Calculated properties

Task: estimate the r²SCAN result for α-V2Mg2O7 (at 600 K).
Answer: median mean free path of heat-carrying phonons 21 nm, median velocity of the phonons responsible for heat conduction 3.8 km s⁻¹ and τ_median of heat-conducting phonons 4.4 ps

Task: estimate the GGA-PBEsol result for the (100) face of CeSr2O4 [Pbam] (12.1 Å film).
Answer: calculated smallest direct gap 2.099 eV

Q: What does r²SCAN give for a neutral Sr-site vacancy (V_{Sr}) in Sr6CaZrB6O18 [R-3] (Sr-rich)?
A: The formation energy before relaxation is 10.85 eV and the change in total magnetic moment is 2 μ_B.

Q: What does r²SCAN give for the (0001) face of Ti3Si [P6_3/mmc]?
A: The surface energy is 2.07 J m⁻².